First-principles data

With r²SCAN+U, we obtain for the calcium copper vanadium oxide CaCu2V2O8 [P-1] (temperature: 300) (remark: without scattering by spins) a largest eigenvalue of κ_lat (r2SCAN+U, phonon BTE, T = 300 K) of 2.37 W m⁻¹ K⁻¹, a r2SCAN+U BTE mean phonon thermal conductivity at 300 K neglecting phonon-isotope scattering of 1.90 W m⁻¹ K⁻¹, a r2SCAN+U phonon thermal conductivity in the a direction at 300 K from Boltzmann transport theory of 1.81 W m⁻¹ K⁻¹, a b-axis κL at 300 K from the phonon BTE with r2SCAN+U of 1.78 W m⁻¹ K⁻¹ and a r²SCAN+U Boltzmann transport lattice thermal conductivity κ_lat along [001] at 300 K of 2.34 W m⁻¹ K⁻¹.
Calculations on neltnerite (Mn6CaSiO12) (temperature: 300) with r²SCAN+U (remark: without scattering by spins) yield a largest eigenvalue of κ_lat (r2SCAN+U, phonon BTE, T = 300 K) of 3.39 W m⁻¹ K⁻¹, a r2SCAN+U BTE mean phonon thermal conductivity at 300 K neglecting phonon-isotope scattering of 3.20 W m⁻¹ K⁻¹, a r2SCAN+U phonon thermal conductivity in the a direction at 300 K from Boltzmann transport theory of 3.11 W m⁻¹ K⁻¹, a b-axis κL at 300 K from the phonon BTE with r2SCAN+U of 3.11 W m⁻¹ K⁻¹ and a r²SCAN+U Boltzmann transport lattice thermal conductivity κ_lat along [001] at 300 K of 3.39 W m⁻¹ K⁻¹.